Crystal & Space group & Method & Remark & Result \\
\hline
KCuTe$_4$ & No. 19 & DFT-r2SCAN & - & total magnetic moment per formula unit 0.00 μB \\
Ca$_3$AsI$_3$ & No. 214 & r2SCAN+rVV10 & - & net moment per formula unit 0.00 μB \\
NaB$_2$AsO$_6$ & No. 96 & DFT-r2SCAN & - & magnetic moment 0.00 μB/formula unit \\
PtFe$_2$O$_4$ & No. 74 & PBE+U & - & total spin moment per formula unit 0.00 μB \\
Tl$_2$PbP$_4$O$_{12}$ & No. 82 & DFT-r2SCAN & - & magnetic moment per formula unit 0.00 μB \\
Al$_2$TeSe$_4$ & No. 87 & r2SCAN+rVV10 & - & total spin moment 0.00 μB/formula unit \\
Cs$_2$EuO$_2$ & No. 2 & DFT-r2SCAN & the magnetic order is undecided & total spin moment per formula unit 6.24 μB \\
Sc8C3O6 & P-31m & DFT-r2SCAN & - & total magnetic moment 0.00 μB/formula unit \\
Ba$_2$SrCa$_2$Ge$_2$N$_6$ & No. 15 & r2SCANh & - & magnetic moment 0.00 μB/formula unit \\
Rb$_2$Te$_3$ & No. 36 & r2SCAN+rVV10 & - & total spin moment 0.00 μB/formula unit \\
CsWOF$_5$ & No. 44 & HSE06+D3 & - & net moment per formula unit 0.00 μB \\
AgHgSe$_2$ & No. 166 & r2SCAN+rVV10 & - & magnetic moment per formula unit 0.00 μB \\
Ba$_2$SrNb$_2$O$_8$ & No. 12 & DFT-r2SCAN & - & magnetic moment per formula unit 0.00 μB \\
La$_3$Ni$_3$Sn & No. 176 & DFT-r2SCAN & - & total magnetic moment per formula unit 0.00 μB \\
W4BeB4 & Cmcm & DFT-r2SCAN & - & total spin moment per formula unit 0.00 μB \\
Y$_3$Au$_2$Al$_4$ & No. 189 & DFT-r2SCAN & - & total magnetic moment per formula unit 0.00 μB \\
BaSrZr$_2$SeS$_5$ & No. 26 & DFT-HSE06 & - & total magnetic moment per formula unit 0.00 μB \\
Dy4VMn3B16 & Pm & DFT-r2SCAN & 4f moments left out; the magnetic order is undecided & magnetic moment 0.00 μB/formula unit \\
Ni$_4$Cu$_3$ & No. 146 & vdW-DF-cx & another spin order may be lower & magnetic moment per formula unit 1.30 μB \\
K2VGe3O9 & P63/m & PBE+U & - & magnetic moment 0.00 μB/formula unit \\
TlMo6Se8 & R-3 & DFT-r2SCAN & - & total magnetic moment 0.00 μB per formula unit \\
triclinic NdBO$_3$ & - & PBE0 & 4f moments left out & net magnetic moment 0.00 μB/formula unit \\
Li$_2$As & No. 225 & DFT-r2SCAN & - & net magnetisation per formula unit 0.00 μ_B \\
ZnPd(BO$_3$)$_2$ & No. 14 & r2SCAN+rVV10 & - & magnetic moment 0.00 μB per formula unit \\